First-principles data

According to DFT (r2SCAN), the Re3B/GaN(10-10) interface has an interfacial energy of 2.85 J m-2. At the DFT (r2SCAN) level, Ag on CdS(000-1) shows an interfacial energy of 0.652 J m-2. According to DFT (r2SCAN), the Ti2In5/ZnO(000-1) interface has an interfacial energy of -0.96 J m-2. At the DFT (r2SCAN) level, the TaGe2/4H-SiC(0001) interface shows an interfacial energy of 2.27 J m-2. According to DFT (r2SCAN), Au on GaAs(001) has an interfacial energy of 0.573 J m-2. At the DFT (r2SCAN) level, the Ca2N/BP(001) interface shows an interfacial energy of 0.13 J m-2. According to DFT (r2SCAN), TiNi3 on Si(001) has an interfacial energy of 0.29 J m-2. At the DFT (r2SCAN) level, V5Si3 on Si(110), with segregated F shows an interfacial energy of 0.36 J m-2. At the DFT (r2SCAN) level, the RuGa/ZnO(0001) interface shows an interfacial energy of 1.50 J m-2. At the DFT (r2SCAN) level, Ir on GaP(110) shows an interfacial energy of 0.625 J m-2. According to DFT (r2SCAN), CuGa2 on GaSb(110) has an interfacial energy of 0.70 J m-2. According to DFT (r2SCAN), the PdH/Si(111) interface has an interfacial energy of -1.04 J m-2.